Simulation summary

| Compound | Space group | Functional | Result |
|---|---|---|---|
| Nb | - | PBE | unit-cell volume (2 atoms) 36.15 Å³ |
| InZn2N | P1, triclinic | r²SCAN | cell volume V 1214 Å³; number of atoms in the cell 80 |
| TiTa2C3 | P4/nmm, tetragonal | HSE06 | cell volume V 128.4 Å³; number of formula units Z 2 |
| Pb3Sr | Pm-3m, cubic | PBE | unit-cell volume 129.1 Å³; number of formula units Z 1; volume per atom 32.27 Å³ |
| PbTl2Te2 | R-3m, rhombohedral | r2SCAN+rVV10 | unit cell volume (hexagonal axes) 524.1 Å³; number of formula units Z 3; volume per atom 34.94 Å³ |
| chalcostibite CuSbS2 | - | rVV10 | cell volume (16 atoms) 349.2 Å³ |
| Ga2Zr | Cmmm, orthorhombic | r²SCAN | volume of the conventional unit cell 212.5 Å³; number of atoms in the cell 12; volume per atom 17.71 Å³ |
| CdSnMgO3 | Pmm2 | TPSS | unit cell volume (12 atoms) 214.5 Å³; volume per atom 17.87 Å³ |
| NiCoGe2 | Pmc21, orthorhombic | optB88-vdW | cell volume 108.1 Å³; number of formula units Z 2 |
| Bi3AgS6 | P-1, triclinic | optPBE-vdW | cell volume (Z = 1) 254.8 Å³ |
| 1T-Nb2CS2 | - | r²SCAN | unit cell volume (Z = 1) 83.20 Å³ |
| GaHgO2 | Cmmm, orthorhombic | SevenNet-l3i5 (machine-learned potential) | volume of the unit cell 296.2 Å³; number of atoms in the cell 16 |
| full-Heusler Fe2TiSi | - | PET-OMat-S (machine-learned potential) | cell volume (Z = 4) 183.8 Å³; volume per atom 11.48 Å³ |
| In2NAs | P3m1, trigonal | PBE | unit cell volume 89.09 Å³; number of atoms in the cell 4; volume per atom 22.27 Å³ |
| Ba2N | R-3m, rhombohedral | PBEsol | conventional cell volume (hexagonal axes) 303.9 Å³; number of atoms in the cell 9 |
| InPbBr3 | Cmcm, orthorhombic | r²SCAN | volume of the conventional unit cell 698.6 Å³; number of atoms in the cell 20 |
| SnCs2F6 | P-62m, hexagonal | HSEsol | unit cell volume (Z = 1) 147.8 Å³ |
| AgIrW2 | Pmm2, orthorhombic | optB86b-vdW | unit cell volume 61.75 Å³; number of atoms in the cell 4 |
| inverse spinel In2MgS4 | Imma, orthorhombic | PBEsol, at 300 K with vibrations, on the crystal relaxed again in that | volume of the conventional unit cell (28 atoms) 620.5 Å³ |
| Cr3V16O18F2 | P-1 | r2SCAN+U | unit cell volume 407.2 Å³; number of formula units Z 1; volume per atom 10.44 Å³ |
| Rh2Mg3Sr | P6/mmm, hexagonal | r²SCAN | conventional cell volume (Z = 3) 374.8 Å³ |
| TaFeNiGa | I-4m2 | SevenNet-0 (machine-learned potential) | unit cell volume 105.6 Å³; number of atoms in the cell 8 |
| Co2Ni2GeSi3 | Pm | PET-OMat-S (machine-learned potential) | cell volume 98.69 Å³; number of formula units Z 1; volume per atom 12.34 Å³ |
| NiIr3La2As4 | P-4m2, tetragonal | MACE-MPA-0 (machine-learned potential) | volume of the conventional unit cell (Z = 1) 188.5 Å³ |